Computed values

| Formula | Symmetry | Case | Theory | Remark | Result | expt. |
|---|---|---|---|---|---|---|
| trigonal AgBi4Te7 | P-3m1, No. 164 | - | r2SCAN+rVV10 | - | E_form -0.21 eV atom⁻¹ | - |
| ScCu5Zn7 | Imm2 | - | r²SCAN | - | hyperbolic bandwidth 0.00 eV; average interband dielectric loss factor ε″ over the 800–2500 nm band 63 | - |
| triclinic C14H15Cl2HgN3 | P-1, No. 2 | - | r2SCAN+rVV10 shifted to the HSE06 gap | - | RI (long-wavelength limit) 2.02; electronic contribution to the dielectric constant 4.09; refractive index at a wavelength of 589 nm 2.37; optical birefringence (λ → ∞) 0.854; 589 nm birefringence 1.575; direct-transition absorption onset at α = 1 × 10⁴ cm⁻¹ 2.52 eV | - |
| trigonal Mg2ZnP2 | P3m1, No. 156 | - | r²SCAN | signs depend on the cell's orientation | Pockels tensor component r22 (electronic part) -0.42 pm/V; Pockels tensor component r33 (electronic part) -1.07 pm/V; Pockels tensor component r51 (electronic part) -0.10 pm/V; Pockels tensor component r13 (electronic part) -0.11 pm/V | - |
| triclinic BaCuF6 | P-1, No. 2 | - | r²SCAN | - | C44 33.2 GPa; C55 24.5 GPa; C66 23.3 GPa; C14 12.4 GPa; C15 -1.8 GPa; C16 -3.4 GPa | - |
| triclinic Na2BSO4F3 | P-1, No. 2 | - | r²SCAN | - | static dielectric constant ε0 4.8 | - |
| monoclinic Ca2AgZn2 | C2/c, No. 15 | - | r²SCAN | - | optical reflectivity R at 450 nm 69 %; optical reflectivity R at 550 nm 75 %; optical reflectivity R at 633 nm 76 %; optical reflectivity R at 650 nm 77 % | - |
| monoclinic Y2Pt3Si | Pc, No. 7 | - | r²SCAN | - | ρ 11.38 g/cm³; formation energy with respect to competing phases 24 meV per atom; cohesive energy 6.27 eV atom⁻¹; density of states at the Fermi level 0.34 per eV per atom | - |
| hexagonal TaPdGe | P63mc, No. 186 | - | PBEsol+DMFT | - | largest local d moment surviving at long times in the paramagnet 0.000 μ_B; maximum instantaneous local moment of a d shell 0.803 μ_B; QP mass enhancement 1.008 | - |
| KLiAgF6 | C2 | - | r²SCAN | - | magnetic moment on the silver atom 0.38 μ_B | - |
| tetragonal Ba2InSbO6 | P4/mmm, No. 123 | - | r²SCAN | - | ρ 6.965 g/cm³; mean nearest-neighbour (NN) spacing 2.186 angstrom; lattice parameter a 4.143 angstrom; c 8.435 angstrom; average distance from the In site to its 4 nearest neighbors 2.071 angstrom | Ba2InSbO6 (tetragonal): density = 7.33 g/cm³ |
| monoclinic Pd4Au3 | C2/m, No. 12 | - | r²SCAN | - | palladium 4d density of states at the Fermi energy per eV per palladium atom 1.05; gold 5d density of states at the Fermi energy per eV per gold atom 0.18 | - |
| monoclinic Tl3Dy2SbTe6 | C2/m, No. 12 | - | HSE06 | 4f levels left out | calculated smallest direct band-gap energy Eg,dir 1.26 eV | - |
| orthorhombic Ni6Cu5Al | Immm, No. 71 | (001) face, 16.0 Å slab | r²SCAN | - | calculated bandgap energy 0.00 eV | - |
| InSiTe3 | P-31m | - | HSE06 | - | calculated bandgap energy 0.95 eV | - |
| Y3CSe2 | Immm | - | r²SCAN | - | plasma frequency ωp 3.75 eV; r.m.s. Fermi speed 6.44 ×10⁵ m/s; product of resistivity and mean free path 23.2 ×10⁻¹⁶ Ω m²; minimum plasma frequency 3.11 eV; highest plasma frequency ωp in any direction 4.31 eV; product of resistivity and electron mean free path along the most favourable axis 18.5 ×10⁻¹⁶ Ω m² | - |